Mn13Co2 (C2/m), at 2.5 GPa by PBEsol (remark: doubtful) → d_max from Co to its first coordination shell 2.448 Å, change in cell volume -1.124 %